Calculated properties

Q: What does r2SCAN meta-GGA give for rhombohedral MgIn₁₀Se₁₀S₆ (#160)?
A: The cell volume (hexagonal axes, 81 atoms) is 2063 Å³ and the volume per atom is 25.47 Å³.

Q: What does r2SCAN meta-GGA give for tetragonal Ba₂ZrTiO₆ (#123)?
A: The cell volume is 138.9 Å³, the number of formula units Z is 1 and the volume per atom is 13.89 Å³.

Q: What does PBE+D3 give for GaP?
A: The cell volume (8 atoms) is 166.7 Å³.

Task: estimate the r2SCAN meta-GGA result for PaAl3 (Pm-3m).
Answer: cell volume (Z = 1) 78.88 Å³ and volume per atom 19.72 Å³

Q: What does DFT (PBEsol) give for tetragonal Y₄Ir₃Pd (#123)?
A: The cell volume (Z = 1) is 157.5 Å³.

Task: estimate the r2SCAN+U result for trigonal AlCr₃O₆ (#164).
Answer: cell volume (Z = 4) 413.2 Å³

Q: What does BEEF-vdW give for hexagonal Zr₄AgSnC₂ (#187)?
A: The cell volume is 143.9 Å³, the number of atoms in the cell is 8 and the volume per atom is 17.98 Å³.

Q: What does r2SCAN+U give for Fe3O4 (I41/amd)?
A: The cell volume is 306.0 Å³, the number of atoms in the cell is 28 and the volume per atom is 10.93 Å³.

Task: estimate the r2SCAN meta-GGA result for PbTiO3 (Pbcm).
Answer: cell volume (20 atoms) 339.4 Å³ and volume per atom 16.97 Å³

Task: estimate the r2SCAN+D4 result for rhombohedral BiSbTe₃ (#160).
Answer: cell volume (hexagonal axes) 514.2 Å³ and number of atoms in the cell 15

Q: What does DFT (PBEsol) give for hexagonal Lu₆PdIn₂ (#189)?
A: The cell volume (9 atoms) is 224.3 Å³.

Q: What does r2SCAN meta-GGA give for triclinic SrLaTiMoO₆ (#2)?
A: The cell volume is 250.8 Å³ and the number of atoms in the cell is 20.

Task: estimate the PBE+D3(BJ) result for monoclinic MgInTe₂I (#10).
Answer: cell volume 166.1 Å³, number of formula units Z 1 and volume per atom 33.22 Å³

Q: What does SevenNet-0 (machine-learned potential) give for tetragonal PdCu₈ (#139)?
A: The cell volume (Z = 2) is 220.1 Å³ and the volume per atom is 12.23 Å³.

Q: What does DFT-LDA give for Ag2ZnGeS4 (I-42m)?
A: The cell volume (Z = 2) is 324.0 Å³.

Task: estimate the PET-OMAD-S (machine-learned potential) result for rhombohedral In₃B₂N₅ (#160).
Answer: cell volume (hexagonal axes) 347.2 Å³ and number of formula units Z 3

Task: estimate the BEEF-vdW result for IrPdGeSi (Pmn21).
Answer: cell volume (Z = 2) 124.9 Å³ and volume per atom 15.62 Å³

Q: What does r2SCAN+D3(BJ)-ATM give for monoclinic Ba₂Si₃O₈ (#4)?
A: The cell volume (52 atoms) is 808.5 Å³.

Q: What does r2SCAN meta-GGA give for tetragonal MoPt (#129)?
A: The cell volume is 61.58 Å³, the number of atoms in the cell is 4 and the volume per atom is 15.40 Å³.

Task: estimate the r2SCAN meta-GGA result for hexagonal UAl₃ (#194).
Answer: cell volume (Z = 2) 157.4 Å³

Task: estimate the MS-B86bl result for zinc blende SrO.
Answer: cell volume (Z = 4) 180.0 Å³ and volume per atom 22.50 Å³

Task: estimate the DFT (PBEsol) result for tetragonal LiBeSb (#129).
Answer: cell volume 105.4 Å³ and number of atoms in the cell 6

Task: estimate the MACE-MPA-0+D3(BJ) (machine-learned potential) result for rhombohedral AlB₅N₆ (#155).
Answer: cell volume (hexagonal axes) 335.9 Å³, number of formula units Z 3 and volume per atom 9.331 Å³

Q: What does DFT (PBEsol) give for Mn2PtGa (Pmmm)?
A: The cell volume (4 atoms) is 54.17 Å³.

Task: estimate the r2SCAN+rVV10 result for monoclinic Cs₃NaU₂Te₆ (#12).
Answer: cell volume 963.4 Å³ and number of atoms in the cell 24

Q: What does DFT (PBE) give for tetragonal ordered Ge₀.₅Si₀.₅C (#115)?
A: The cell volume is 45.39 Å³ and the number of atoms in the cell is 4.

Q: What does DFT (PBEsol) give for orthorhombic SiTeS (#24)?
A: The cell volume is 327.7 Å³ and the number of formula units Z is 4.

Q: What does B3LYP give for monoclinic ZnTaO₃F (#7)?
A: The cell volume is 143.0 Å³ and the number of atoms in the cell is 12.

Task: estimate the DFT (PBE) result for orthorhombic InBPAs (#25).
Answer: cell volume 77.61 Å³ and number of atoms in the cell 4

Q: What does r2SCAN meta-GGA give for cubic SrF₂?
A: The cell volume (12 atoms) is 194.8 Å³ and the volume per atom is 16.23 Å³.

Q: What does r2SCAN meta-GGA give for trigonal Pd₂Ga₃ (#164)?
A: The cell volume is 81.17 Å³, the number of formula units Z is 1 and the volume per atom is 16.23 Å³.

Q: What does r2SCAN meta-GGA give for tetragonal BiSc₈S₄ (#87)?
A: The cell volume is 542.4 Å³ and the number of formula units Z is 2.